{"formula": "Li2Sc2Pd2PbSn", "sg": "P-4m2", "xc": "r²SCAN", "formation energy [eV/atom]": -0.75}
{"formula": "LaPr₂SmO₄Se₃", "sg": "Amm2, No. 38", "xc": "r²SCAN", "formation energy [eV/atom]": -3.05}
{"formula": "GaGeSe", "sg": "R3̄m, No. 166", "xc": "r2SCAN+rVV10", "formation energy [eV/atom]": -0.44}
{"formula": "M'-fergusonite erbium tantalate", "xc": "r²SCAN", "formation energy [eV/atom]": -3.60}
{"formula": "Pd₂B", "sg": "P4₂/mnm, No. 136", "xc": "r²SCAN", "formation energy [eV/atom]": -0.25}
{"formula": "MnAg₃Au₂", "sg": "C2/m, No. 12", "xc": "r²SCAN", "formation energy [eV/atom]": -0.11}
{"formula": "Tb₂SiO₄Se", "sg": "Pbcm, No. 57", "xc": "r²SCAN", "formation energy [eV/atom]": -3.32}
{"formula": "TaV2Sn", "sg": "P4/mmm", "xc": "r²SCAN", "formation energy [eV/atom]": -0.10}
{"formula": "PtZn₂Ga", "sg": "P6₃/mmc, No. 194", "xc": "r²SCAN", "formation energy [eV/atom]": -0.46}
{"formula": "FeIrGa", "sg": "C2/m", "xc": "r2SCAN+rVV10", "formation energy [eV/atom]": -0.30}
{"formula": "TaRh", "sg": "Pmma", "xc": "SevenNet-l3i5 (machine-learned potential)", "formation energy [eV/atom]": -0.47}
{"formula": "RhCuB", "sg": "Fdd2, No. 43", "xc": "r²SCAN", "formation energy [eV/atom]": -0.24}